{"formula": "AlSe", "sg": "C2/m", "xc": "r²SCAN+rVV10", "geometric thickness of one layer (without vdW radii) [angstrom]": 5.47, "centre-to-centre layer separation in the crystal [angstrom]": 7.25, "shortest interlayer contact [angstrom]": 3.79}
{"formula": "SnMo₆Te₆", "sg": "C2/m", "xc": "r²SCAN+rVV10", "geometric thickness of one layer (without vdW radii) [angstrom]": 6.38, "centre-to-centre layer separation in the crystal [angstrom]": 7.69, "shortest interlayer contact [angstrom]": 3.90}
{"formula": "SrCeBr₆", "sg": "C2/c", "xc": "r²SCAN+rVV10", "geometric thickness of one layer (without vdW radii) [angstrom]": 3.21, "centre-to-centre layer separation in the crystal [angstrom]": 6.22, "shortest interlayer contact [angstrom]": 3.82}
{"formula": "HgV2O2F8", "sg": "P-1", "xc": "r²SCAN+rVV10", "geometric thickness of one layer (without vdW radii) [angstrom]": 6.22, "centre-to-centre layer separation in the crystal [angstrom]": 6.46, "shortest interlayer contact [angstrom]": 2.74}